Simulation summary

r2SCAN+rVV10 run on cubic YN(100) covered by rock-salt NbN(100) (remark: this method failed a lab check: work of separation) finished: separation work = 1.16 J m-2
r2SCAN+rVV10 run on I41/amd TiO2(101) on F-43m ZnTe(110) finished: separation work = 0.222 J m-2, minimum atom–atom distance between film and substrate = 2.69 Å, interfacial dipole energy = 0.124 eV